DFT results

| crystal | space group | system | theory | electronic heat capacity coefficient [mJ/(mol K²)] |
|---|---|---|---|---|
| tetragonal Ti2ZnAl | No. 123 | - | PBEsol+DMFT | 13.268 |
| Ti2Ta2C3 | P-1 | - | PBEsol+DMFT | 4.557 |
| hexagonal TiIrGe | No. 187 | - | PBEsol+DMFT | 5.433 |
| tetragonal TiPtGe | No. 129 | - | PBEsol+DMFT | 1.689 |
| hexagonal Sr2NiCuP2 | No. 187 | - | PBEsol+DMFT | 5.574 |
| hexagonal IrNi5 | No. 189 | pressure: 8 GPa | PBEsol+DMFT | 49.074 |
| TiTaCo | Fmmm | - | PBEsol+DMFT | 9.297 |
| LaRh2AsP | I4mm | - | PBEsol+DMFT | 14.395 |
| hexagonal ZrNbAlC | No. 187 | - | PBEsol+DMFT | 3.692 |
| hexagonal Co5Al | No. 189 | pressure: 4 GPa | PBEsol+DMFT | 58.350 |
| trigonal Pt7Ni2 | No. 162 | - | PBEsol+DMFT | 62.226 |
| tetragonal Ag4Ni4Bi | No. 139 | - | PBEsol+DMFT | 57.204 |